First-principles data

* Y<sub>2</sub>PdAg in Fm-3m: r²SCAN lowest optical phonon frequency at Γ (imaginary shown as negative) 56.22 cm-1, orientation-averaged linear thermal expansion coefficient α<sub>L</sub>(300 K) 14.60 10⁻⁶/K, mode-averaged Grüneisen parameter at room temperature 2.014, constant-pressure heat capacity at room temperature 102.16 J/(mol K), S_298.15 188.80 J/(mol K)
* Cu<sub>2</sub>HgSiTe<sub>2</sub>S<sub>2</sub> in C2: r²SCAN S<sub>vib</sub> at 50 K 52.0 J/(mol K), S<sub>vib</sub> at 100 K 122.4 J/(mol K), S<sub>vib</sub> at 200 K 227.2 J/(mol K), S<sub>vib</sub> at 298 K 298.4 J/(mol K), S<sub>vib</sub> at 600 K 432.0 J/(mol K), S<sub>vib</sub> at 1000 K 532.8 J/(mol K)
* PdPtP in Pnma: r²SCAN E_above_hull 102 meV per atom, cohesive energy 4.82 eV per atom, total density of states (TDOS) at E<sub>F</sub> 0.34 per eV per atom, Sommerfeld parameter γ from the bare DOS at E<sub>F</sub> 2.40 mJ/(mol K²), D<sub>calc</sub> 12.2 g/cm^3, SOC-corrected formation energy -0.412 eV per atom
* Ca<sub>3</sub>YSc<sub>3</sub>Te<sub>8</sub> in R-3m: r²SCAN+rVV10 E_above_hull 43 meV per atom, cohesive energy 4.54 eV per atom, total density of states (TDOS) at E<sub>F</sub> 0.38 per eV per atom, Sommerfeld parameter γ from the bare DOS at E<sub>F</sub> 13.5 mJ/(mol K²), D<sub>calc</sub> 5.07 g/cm^3, SOC-corrected formation energy -1.623 eV per atom
* Rh5Zn in P4/mmm: PBEsol+DMFT linear specific heat coefficient γ 24.048 mJ/(mol K²)
* non-crystalline (In<sub>2</sub>O<sub>3</sub>)<sub>0.652</sub>(SnO<sub>2</sub>)<sub>0.261</sub>(Ga<sub>2</sub>O<sub>3</sub>)<sub>0.087</sub>: r²SCAN+rVV10 (remark: a learned potential made the glass) lattice vibrational entropy at room temperature 2.61 k_B per atom, energy of zero-point motion 62.4 meV per atom
* URh5Zn2 in I4/mmm: r²SCAN E_above_hull 0.0 meV per atom, cohesive energy 5.05 eV per atom, total density of states (TDOS) at E<sub>F</sub> 0.48 per eV per atom, Sommerfeld parameter γ from the bare DOS at E<sub>F</sub> 9.12 mJ/(mol K²), D<sub>calc</sub> 12.56 g/cm^3, SOC-corrected formation energy -0.623 eV per atom
* Ta<sub>3</sub>VW<sub>6</sub> in P2<sub>1</sub>/m: r²SCAN E_above_hull 40 meV per atom, cohesive energy 7.72 eV per atom, total density of states (TDOS) at E<sub>F</sub> 0.50 per eV per atom, Sommerfeld parameter γ from the bare DOS at E<sub>F</sub> 11.7 mJ/(mol K²), D<sub>calc</sub> 17.45 g/cm^3, SOC-corrected formation energy -0.078 eV per atom
* Zr3Ti in Pm-3m: GGA-PBEsol orientation-averaged linear thermal expansion coefficient α<sub>L</sub>(300 K) 7.604 10⁻⁶/K, mode-averaged Grüneisen parameter at room temperature 1.137, constant-pressure heat capacity at room temperature 101.84 J/(mol K), S_298.15 166.20 J/(mol K)
* Ti<sub>2</sub>Pt<sub>2</sub>S<sub>3</sub>Se<sub>5</sub> in Pm, +0.75% strain applied along the [001] axis: PBEsol+DMFT linear specific heat coefficient γ 2.15 mJ/(mol K²)
* Mo<sub>5</sub>WCo<sub>2</sub> in P-4m2: PBEsol+DMFT linear specific heat coefficient γ 38.312 mJ/(mol K²)
* CeBeH5 in Imm2: r²SCAN E_above_hull 3 meV per atom, cohesive energy 3.18 eV per atom, total density of states (TDOS) at E<sub>F</sub> 0.07 per eV per atom, Sommerfeld parameter γ from the bare DOS at E<sub>F</sub> 1.19 mJ/(mol K²), D<sub>calc</sub> 4.47 g/cm^3
* Cs<sub>2</sub>AgSbCl<sub>6</sub> double perovskite in Fm-3m: r²SCAN+rVV10 molar heat capacity at constant volume at 50 K 143 J/(mol K), molar heat capacity at constant volume at 100 K 203 J/(mol K), molar heat capacity at constant volume at 200 K 235 J/(mol K), molar heat capacity at constant volume at 298 K 242 J/(mol K), molar heat capacity at constant volume at 600 K 248 J/(mol K), molar heat capacity at constant volume at 1000 K 249 J/(mol K)
* anti-CdI2-type Ti<sub>2</sub>O: r²SCAN S<sub>vib</sub> at 50 K 1.2 J/(mol K), S<sub>vib</sub> at 100 K 9.0 J/(mol K), S<sub>vib</sub> at 200 K 33.9 J/(mol K), S<sub>vib</sub> at 298 K 56.4 J/(mol K), S<sub>vib</sub> at 600 K 103.2 J/(mol K), S<sub>vib</sub> at 1000 K 140.4 J/(mol K)
* Ce2Pd21Si6 in Fm-3m: r²SCAN E_above_hull 0.0 meV per atom, cohesive energy 4.93 eV per atom, total density of states (TDOS) at E<sub>F</sub> 0.56 per eV per atom, Sommerfeld parameter γ from the bare DOS at E<sub>F</sub> 38.3 mJ/(mol K²), D<sub>calc</sub> 9.82 g/cm^3
* CrNi2Pd9 in P4/mmm: r²SCAN E_above_hull 45 meV per atom, cohesive energy 4.17 eV per atom, total density of states (TDOS) at E<sub>F</sub> 1.47 per eV per atom, Sommerfeld parameter γ from the bare DOS at E<sub>F</sub> 41.5 mJ/(mol K²), D<sub>calc</sub> 10.94 g/cm^3
* HfMnRh<sub>2</sub> in P4/mmm: r²SCAN E_above_hull 33 meV per atom, cohesive energy 5.91 eV per atom, total density of states (TDOS) at E<sub>F</sub> 0.20 per eV per atom, Sommerfeld parameter γ from the bare DOS at E<sub>F</sub> 1.92 mJ/(mol K²), D<sub>calc</sub> 11.57 g/cm^3, SOC-corrected formation energy -0.797 eV per atom
* Ga<sub>8</sub>Si<sub>7</sub>CO<sub>28</sub> in P1: a learned potential, harmonic, on a structure that the potential relaxed and DFT didn't MLIP ratio of the top to the bottom of the first phonon gap (1 if gapless) 1.02, E<sub>ZP</sub> (ML potential) 94.2 meV per atom, MLIP vibrational entropy S<sub>vib</sub> at 298 K 634 J/(mol K)
* RhGa4 in P-421c, (001) surface, 6.5 Å film: PBEsol+DMFT linear specific heat coefficient γ 9.065 mJ/(mol K²)
* Y3ScCu2 in Pmc21: r²SCAN E_above_hull 84 meV per atom, cohesive energy 4.12 eV per atom, total density of states (TDOS) at E<sub>F</sub> 0.71 per eV per atom, Sommerfeld parameter γ from the bare DOS at E<sub>F</sub> 10.02 mJ/(mol K²), D<sub>calc</sub> 5.00 g/cm^3
* ErTaO<sub>4</sub> in C2/c: r²SCAN molar heat capacity at constant volume at 50 K 19.8 J/(mol K), molar heat capacity at constant volume at 100 K 49.8 J/(mol K), molar heat capacity at constant volume at 200 K 90.6 J/(mol K), molar heat capacity at constant volume at 298 K 112.8 J/(mol K), molar heat capacity at constant volume at 600 K 138.0 J/(mol K), molar heat capacity at constant volume at 1000 K 145.2 J/(mol K)
* Zr<sub>3</sub>TiSn in P2<sub>1</sub>/c: r²SCAN E_above_hull 73 meV per atom, cohesive energy 5.27 eV per atom, total density of states (TDOS) at E<sub>F</sub> 0.83 per eV per atom, Sommerfeld parameter γ from the bare DOS at E<sub>F</sub> 9.75 mJ/(mol K²), D<sub>calc</sub> 6.75 g/cm^3, SOC-corrected formation energy -0.266 eV per atom
* Rb<sub>2</sub>PtSe<sub>2</sub> in Immm: r²SCAN+rVV10 S<sub>vib</sub> at 50 K 39.5 J/(mol K), S<sub>vib</sub> at 100 K 95.5 J/(mol K), S<sub>vib</sub> at 200 K 171.0 J/(mol K), S<sub>vib</sub> at 298 K 218.5 J/(mol K), S<sub>vib</sub> at 600 K 304.0 J/(mol K), S<sub>vib</sub> at 1000 K 367.5 J/(mol K)
* Lu<sub>3</sub>AlN in Pm-3m: r²SCAN lowest optical phonon frequency at Γ (imaginary shown as negative) 91.33 cm-1, orientation-averaged linear thermal expansion coefficient α<sub>L</sub>(300 K) 8.063 10⁻⁶/K, mode-averaged Grüneisen parameter at room temperature 1.356, constant-pressure heat capacity at room temperature 114.90 J/(mol K), S_298.15 164.70 J/(mol K)
* MoRu<sub>7</sub> in P-6m2: r²SCAN constant-pressure heat capacity at room temperature 191.2 J/(mol K), mass-specific heat capacity at room temperature 0.238 kJ/(kg K), electronic part of the specific heat 4.0 J/(mol K)
* YFe<sub>2</sub>GeSi in I4mm: PBEsol+DMFT linear specific heat coefficient γ 16.910 mJ/(mol K²)
* IrPt<sub>3</sub>Ni<sub>3</sub> in R-3, (0001) slab, thickness t = 8.6 Å: PBEsol+DMFT linear specific heat coefficient γ 51.835 mJ/(mol K²)
* Mg2Zn in I4/mcm: r²SCAN E_above_hull 5 meV per atom, cohesive energy 1.71 eV per atom, total density of states (TDOS) at E<sub>F</sub> 0.37 per eV per atom, Sommerfeld parameter γ from the bare DOS at E<sub>F</sub> 2.61 mJ/(mol K²), D<sub>calc</sub> 3.25 g/cm^3
* Ti<sub>4</sub>MoNi<sub>3</sub> in Pmmm: r²SCAN E_above_hull 40 meV per atom, cohesive energy 5.09 eV per atom, total density of states (TDOS) at E<sub>F</sub> 0.94 per eV per atom, Sommerfeld parameter γ from the bare DOS at E<sub>F</sub> 17.76 mJ/(mol K²), D<sub>calc</sub> 6.91 g/cm^3
* PtTe<sub>2</sub>I in C2/m: r²SCAN+rVV10 E_above_hull 7 meV per atom, cohesive energy 3.50 eV per atom, total density of states (TDOS) at E<sub>F</sub> 0.43 per eV per atom, Sommerfeld parameter γ from the bare DOS at E<sub>F</sub> 4.04 mJ/(mol K²), D<sub>calc</sub> 8.61 g/cm^3, SOC-corrected formation energy -0.341 eV per atom
* AuGeSiP<sub>3</sub> in Cm: r²SCAN E_above_hull 61 meV per atom, cohesive energy 3.80 eV per atom, total density of states (TDOS) at E<sub>F</sub> 0.10 per eV per atom, Sommerfeld parameter γ from the bare DOS at E<sub>F</sub> 1.44 mJ/(mol K²), D<sub>calc</sub> 5.45 g/cm^3, SOC-corrected formation energy -0.117 eV per atom
* Sc<sub>3</sub>Ru<sub>3</sub>GeSi<sub>2</sub> in P-62m, element: Ge: r²SCAN, harmonic r2SCAN first phonon gap ω<sub>top</sub>/ω<sub>bottom</sub> (no gap = 1) 1, zero-point energy (r2SCAN) 42.2 meV per atom, vibrational entropy S<sub>vib</sub> at 298 K (r2SCAN) 234.9 J/(mol K), Ge phonon band center from r2SCAN 222 cm-1, mean force constant of Ge (r2SCAN) 240 N/m, single-axis r.m.s. atomic displacement √⟨u²⟩ of Ge at T = 0 K (r2SCAN meta-GGA) 0.036 Å